BaCuMgSe₃ (space group Cmcm); r2SCAN meta-GGA; C44 16.7 GPa; C55 15.3 GPa; C66 30.0 GPa